{"compound": "TiNiIrSn", "space_group": "I-4m2, No. 119", "method": "PBEsol", "bulk modulus B [GPa]": 199}
{"compound": "IrCoZn6", "space_group": "Pmm2, No. 25", "method": "r2SCAN", "lattice parameter a [angstrom]": 4.216, "lattice parameter b [angstrom]": 5.227, "unit-cell edge length c [angstrom]": 4.751}
{"compound": "HfZr2As3", "space_group": "Immm, No. 71", "method": "r2SCAN", "mean net atomic charge of Hf from Bader analysis [e]": 1.76, "mean net atomic charge of Zr from Bader analysis [e]": 1.66, "mean net atomic charge of As from Bader analysis [e]": -1.69}
{"compound": "double perovskite Sr2CeIrO6", "method": "PBEsol+U", "static k value": 21.7}
{"compound": "monoclinic ZnAs2", "system": "with r2SCAN cell and atomic positions", "method": "G₀W₀@HSE06", "calculated energy band gap [eV]": 1.18, "experiment": "band gap = 0.92 eV"}
{"compound": "ZnO", "system": "defect pair of the hydrogen interstitial and copper at the zinc position (H_{i}–Cu_{Zn})", "method": "HSE06", "pairing energy (Cu_{Zn}⁰ + H_{i}¹⁺ → (Cu_{Zn}–H_{i})¹⁺, positive means attraction) [eV]": 0.46, "pairing energy (Cu_{Zn}⁰ + H_{i}¹⁺ + e⁻ → (Cu_{Zn}–H_{i})⁰, positive means attraction) [eV]": 1.29}
{"compound": "CaMgP2O7(100) surface", "space_group": "P-1, No. 2", "system": "O-terminated, with O beneath, from the bulk band edges", "method": "r2SCAN", "VBM depth below vacuum [eV]": 8.46}
{"compound": "ZrAg2Zn9", "space_group": "R-3m, No. 166", "method": "r2SCAN", "dip position in the reflection spectrum [nm]": 520, "reflectance at the dip [%]": 54}
{"compound": "Cu2Ag6Zn3Si2", "space_group": "P-43m, No. 215", "method": "r²SCAN, Reuss's bound at 300 K", "Reuss bulk modulus KR at 300 K (r2SCAN) [GPa]": 98.8}
{"compound": "AgScP2O7", "space_group": "C2, No. 5", "method": "r2SCAN", "convex hull distance ΔE_hull [meV atom⁻¹]": 15, "cohesive energy (E_coh) [eV atom⁻¹]": 5.56, "mass per unit volume [g/cm^3]": 4.08}
{"compound": "wurtz-stannite Cu2CdSiSe4", "method": "HSE06", "hole Fermi surface complexity factor (HSE06)": 1.0, "mh* in the lightest direction (HSE06) [m_0]": 0.40, "largest principal hole effective mass (HSE06) [m_0]": 1.43, "minimum vertical separation between the two highest valence bands near the VBM (HSE06) [eV]": 0.07, "assured hole Fermi surface complexity factor (HSE06)": 1.0, "assured DOS mass md* for holes from HSE06 [m_0]": 0.74}
{"compound": "Ba2TeF2(001) surface", "space_group": "I4/mmm, No. 139", "system": "terminated by a half layer of Te, with Ba beneath, from the bulk band edges", "method": "HSE06", "surface EA [eV]": 2.98}
{"compound": "CuSbTe", "space_group": "C2/m, No. 12", "method": "r²SCAN+rVV10", "calculated energy band gap [eV]": 0.00}
{"compound": "NiAl", "space_group": "P213, No. 198", "method": "HSEsol", "lowest optical-branch frequency at the BZ center (negative for an imaginary mode) [cm-1]": 171.7}
{"compound": "Pd8Ge2Bi", "space_group": "C2/m, No. 12", "method": "r2SCAN", "ratio of absorption cross-section to particle volume for a small sphere suspended in water at wavelengths of 400 to 700 nm [μm²/μm³]": 19, "ratio of absorption cross-section to particle volume for a small sphere suspended in water at wavelengths of 700 to 1350 nm [μm²/μm³]": 5.5}
{"compound": "Rb3U2PuTe6", "space_group": "C2/m, No. 12", "method": "r²SCAN+rVV10", "net magnetic moment μ [Bohr magnetons per atom]": 0.00}
{"compound": "Ag2IrCl2F4", "space_group": "P-1, No. 2", "method": "r2SCAN", "enthalpy of formation [eV atom⁻¹]": -1.24}
{"compound": "GaAl4N2As3", "space_group": "R3m", "method": "r2SCAN", "mass per unit volume [g/cm^3]": 4.090, "mean nearest-neighbour distance [angstrom]": 2.152, "lattice parameter a [angstrom]": 3.648, "unit-cell edge length c [angstrom]": 45.49, "⟨dNN⟩ (N site, 4-fold coordination) [angstrom]": 2.102}
{"compound": "Li2BaAs2", "space_group": "I4/mmm", "method": "PBEsol", "enthalpy of formation [eV atom⁻¹]": -0.89}
{"compound": "Cu2BeGeTe4", "space_group": "I-4", "method": "r²SCAN with spin–orbit coupling", "remark": "The undoped crystal's own electrons and holes change the coefficient by 10 μV/K or more up to 10¹⁹ per cm³ at 300 K, up to 10²⁰ at 600 K and up to 10²⁰ at 900 K, and the second set's often at heavier doping and lower temperature too. Those values, of which some even have their sign reversed, hang on the gap, and on giving electrons and holes the same relaxation time. r2SCAN usually makes a gap too narrow. HSE06 gives these bands a gap of 0.52 eV", "σa/τ (undoped, 300 K) [×10¹⁸ per Ω m s]": 0.60, "σa/τ (undoped, 600 K) [×10¹⁸ per Ω m s]": 2.4, "σa/τ (undoped, 900 K) [×10¹⁸ per Ω m s]": 5.1, "undoped electrical conductivity over relaxation time along the c axis at 300 K [×10¹⁸ per Ω m s]": 0.62, "undoped electrical conductivity over relaxation time along the c axis at 600 K [×10¹⁸ per Ω m s]": 2.4, "undoped electrical conductivity over relaxation time along the c axis at 900 K [×10¹⁸ per Ω m s]": 5.0}
{"compound": "Mn6FeCo5", "space_group": "Immm, No. 71", "method": "r2SCAN", "mean Bader atomic volume of manganese [Å3]": 10.9, "mean Bader atomic volume of iron [Å3]": 13.1, "mean Bader atomic volume of cobalt [Å3]": 12.7}
{"compound": "Y5IrGe2", "space_group": "Pnma, No. 62", "method": "r2SCAN", "calculated band gap with SOC [eV]": 0.00}
{"compound": "CsAlH4", "space_group": "Pnma, No. 62", "system": "electron transport", "method": "r²SCAN with spin–orbit coupling", "(PF/τ)_max (300 K) [×10¹⁰ W/(m K² s)]": 21, "(PF/τ)_max (600 K) [×10¹⁰ W/(m K² s)]": 35, "(PF/τ)_max (900 K) [×10¹⁰ W/(m K² s)]": 43}
{"compound": "AlZr2Ti", "space_group": "P4/mmm, No. 123", "system": "constrained to the MgZr2Ti lattice", "method": "N12-SX", "calculated energy band gap [eV]": 0.00}